{"compound": "Mg2ZnO3 (magnesium zinc oxide)", "space_group": "P-3m1", "system": "N at the O position, crystallographic site 2d, x/a = 1/3, y/b = 2/3, z/c = 0.83", "method": "r2SCAN with HSE06 band edges", "ZPL of the conduction-band-to-defect transition (initial charge state 0) [eV]": 2.99, "Franck–Condon shift for electron capture at charge 0 [eV]": 1.08, "⟨ħω⟩ (e⁻ capture, initial q = 0) [meV]": 63, "lower limit on the Huang–Rhys factor for electron capture by a center of charge 0": 17.2, "free-to-bound emission peak (radiative electron capture, initial q = 0) [eV]": 1.91}
{"compound": "Li4P2S6", "space_group": "P-3m1", "system": "N at the S position, 6i position, fractional coordinates 0.44, 0.56, 0.75", "method": "r2SCAN with HSE06 band edges", "ZPL of the conduction-band-to-defect transition (initial charge state 0) [eV]": 2.97, "Franck–Condon shift for electron capture at charge 0 [eV]": 0.91, "⟨ħω⟩ (e⁻ capture, initial q = 0) [meV]": 53, "lower limit on the Huang–Rhys factor for electron capture by a center of charge 0": 17.4, "classical activation energy for non-radiative electron capture by a centre of charge 0 [eV]": 1.16, "free-to-bound emission peak (radiative electron capture, initial q = 0) [eV]": 2.06}
{"compound": "Ge2SiS4", "space_group": "P2_1/c", "system": "antisite S on the Ge sublattice, reduced coordinates (0.03, 0.17, 0.28), position 4e", "method": "r2SCAN+rVV10 with HSE06 band edges", "ZPL position for hole capture by a center of charge -1 [eV]": 1.57, "structural relaxation energy after a defect of charge -1 captures a hole [eV]": 1.38, "mean phonon energy ħω for hole capture at q = -1 [meV]": 11, "lower bound to the Huang-Rhys S factor for hole capture at a centre in charge state -1": 130.4, "classical activation energy for non-radiative capture of a hole by the defect with charge -1 [eV]": 0.01}
{"compound": "BaMg3TiN4 (barium magnesium titanium nitride)", "space_group": "Cm", "system": "antisite Mg on the Ba sublattice", "method": "r2SCAN with HSE06 band edges", "ZPL position for hole capture by a center of charge -1 [eV]": 2.89, "structural relaxation energy after a defect of charge -1 captures a hole [eV]": 0.68, "mean phonon energy ħω for hole capture at q = -1 [meV]": 52, "lower bound to the Huang-Rhys S factor for hole capture at a centre in charge state -1": 12.9, "PL peak position for radiative hole capture by the -1 charge state [eV]": 2.21}
{"compound": "Al2MoO6 (aluminum molybdenum oxide)", "space_group": "P4_2/mnm", "system": "Al self-interstitial", "method": "r2SCAN with HSE06 band edges", "remark": "further charges may be stable", "ZPL position for hole capture by a center of charge +2 [eV]": 1.49, "structural relaxation energy after a defect of charge +2 captures a hole [eV]": 0.86, "mean phonon energy ħω for hole capture at q = +2 [meV]": 82, "lower bound to the Huang-Rhys S factor for hole capture at a centre in charge state +2": 10.6, "classical activation energy for non-radiative capture of a hole by the defect with charge +2 [eV]": 0.11}
{"compound": "Ca2SiB2O7", "space_group": "P-421m", "system": "P on Si's site", "method": "r2SCAN with HSE06 band edges", "ZPL position for hole capture by a center of charge -2 [eV]": 6.80, "structural relaxation energy after a defect of charge -2 captures a hole [eV]": 2.18, "mean phonon energy ħω for hole capture at q = -2 [meV]": 60, "lower bound to the Huang-Rhys S factor for hole capture at a centre in charge state -2": 36.5, "classical activation energy for non-radiative capture of a hole by the defect with charge -2 [eV]": 2.46, "PL peak position for radiative hole capture by the -2 charge state [eV]": 4.62}
{"compound": "Tl3VSe4 (thallium vanadium selenide)", "space_group": "I-43m", "system": "H at an interstitial site", "method": "r2SCAN+rVV10 with HSE06 band edges", "ZPL position for hole capture by a center of charge 0 [eV]": 1.39, "structural relaxation energy after a defect of charge 0 captures a hole [eV]": 0.35, "mean phonon energy ħω for hole capture at q = 0 [meV]": 47, "classical activation energy for non-radiative capture of a hole by the defect with charge 0 [eV]": 0.75, "PL peak position for radiative hole capture by the 0 charge state [eV]": 1.03, "spectral width of the emission at T = 300 K (h⁺ capture, initial q = 0) [eV]": 0.36}
{"compound": "chalcopyrite ZnSiAs2", "system": "As self-interstitial", "method": "r2SCAN with HSE06 band edges", "ZPL of the conduction-band-to-defect transition (initial charge state +1) [eV]": 1.00, "Franck–Condon shift for electron capture at charge +1 [eV]": 0.86}
{"compound": "Sr2CrN3 (strontium chromium nitride)", "space_group": "P-1", "system": "C at the N position, 2i position, fractional coordinates 0.31, 0.92, 0.49", "method": "r2SCAN with HSE06 band edges", "ZPL position for hole capture by a center of charge -1 [eV]": 1.34, "structural relaxation energy after a defect of charge -1 captures a hole [eV]": 0.36, "mean phonon energy ħω for hole capture at q = -1 [meV]": 72, "lower bound to the Huang-Rhys S factor for hole capture at a centre in charge state -1": 5.0, "classical activation energy for non-radiative capture of a hole by the defect with charge -1 [eV]": 0.68, "PL peak position for radiative hole capture by the -1 charge state [eV]": 0.98}
{"compound": "inverse spinel Mg2SnO4", "space_group": "Imma", "system": "Li at the Mg position, reduced coordinates (0, 0.25, 0.64), position 4e", "method": "r2SCAN with HSE06 band edges", "remark": "further charges may be stable", "ZPL of the conduction-band-to-defect transition (initial charge state 0) [eV]": 2.84, "Franck–Condon shift for electron capture at charge 0 [eV]": 1.25, "⟨ħω⟩ (e⁻ capture, initial q = 0) [meV]": 59, "lower limit on the Huang–Rhys factor for electron capture by a center of charge 0": 21.1, "classical activation energy for non-radiative electron capture by a centre of charge 0 [eV]": 0.50, "free-to-bound emission peak (radiative electron capture, initial q = 0) [eV]": 1.58}
{"compound": "InP (indium phosphide)", "system": "Na at the In position", "method": "DD-RSH-CAM", "remark": "further charges may be stable", "ZPL of the conduction-band-to-defect transition (initial charge state -1) [eV]": 0.75, "Franck–Condon shift for electron capture at charge -1 [eV]": 0.25, "⟨ħω⟩ (e⁻ capture, initial q = -1) [meV]": 20, "lower limit on the Huang–Rhys factor for electron capture by a center of charge -1": 12.3, "classical activation energy for non-radiative electron capture by a centre of charge -1 [eV]": 0.26, "free-to-bound emission peak (radiative electron capture, initial q = -1) [eV]": 0.50}
{"compound": "Sr4Ta2O9", "space_group": "P63/m", "system": "Ta on Sr's site, site 2b at 0 0 0", "method": "r2SCAN with HSE06 band edges", "remark": "From another starting structure this defect rearranged the whole cell, so a lower form exists, its energies are upper limits, and its levels may be wrong", "ZPL position for hole capture by a center of charge +2 [eV]": 4.21, "structural relaxation energy after a defect of charge +2 captures a hole [eV]": 0.81, "mean phonon energy ħω for hole capture at q = +2 [meV]": 82, "lower bound to the Huang-Rhys S factor for hole capture at a centre in charge state +2": 9.9, "PL peak position for radiative hole capture by the +2 charge state [eV]": 3.40}
{"compound": "rhombohedral AlF3", "system": "vacant F site", "method": "DD-RSH-CAM", "ZPL position for hole capture by a center of charge 0 [eV]": 10.91, "structural relaxation energy after a defect of charge 0 captures a hole [eV]": 2.88, "mean phonon energy ħω for hole capture at q = 0 [meV]": 65, "lower bound to the Huang-Rhys S factor for hole capture at a centre in charge state 0": 44.2, "classical activation energy for non-radiative capture of a hole by the defect with charge 0 [eV]": 5.58, "PL peak position for radiative hole capture by the 0 charge state [eV]": 8.02}
{"compound": "BeCdSn2As4 (beryllium cadmium tin arsenide)", "space_group": "I-4", "system": "vacant As site", "method": "r2SCAN+rVV10 with HSE06 band edges", "remark": "further charges may be stable", "ZPL of the conduction-band-to-defect transition (initial charge state 0) [eV]": 0.53, "Franck–Condon shift for electron capture at charge 0 [eV]": 0.18, "⟨ħω⟩ (e⁻ capture, initial q = 0) [meV]": 22, "lower limit on the Huang–Rhys factor for electron capture by a center of charge 0": 8.1, "classical activation energy for non-radiative electron capture by a centre of charge 0 [eV]": 0.17, "free-to-bound emission peak (radiative electron capture, initial q = 0) [eV]": 0.35}
{"compound": "BaP3 (barium phosphide)", "space_group": "C2/m", "system": "Se at the P position, Wyckoff 8j, x = 0.08, y = 0.27, z = 0.71", "method": "r2SCAN+rVV10 with HSE06 band edges", "ZPL position for hole capture by a center of charge 0 [eV]": 0.93, "structural relaxation energy after a defect of charge 0 captures a hole [eV]": 0.46, "mean phonon energy ħω for hole capture at q = 0 [meV]": 19, "lower bound to the Huang-Rhys S factor for hole capture at a centre in charge state 0": 24.5, "classical activation energy for non-radiative capture of a hole by the defect with charge 0 [eV]": 0.12, "PL peak position for radiative hole capture by the 0 charge state [eV]": 0.47}
{"compound": "ZrNBr", "space_group": "R-3m", "system": "Zr vacancy", "method": "r2SCAN+rVV10 with HSE06 band edges", "ZPL position for hole capture by a center of charge +1 [eV]": 1.33, "structural relaxation energy after a defect of charge +1 captures a hole [eV]": 0.75, "mean phonon energy ħω for hole capture at q = +1 [meV]": 89, "lower bound to the Huang-Rhys S factor for hole capture at a centre in charge state +1": 8.5, "classical activation energy for non-radiative capture of a hole by the defect with charge +1 [eV]": 0.11}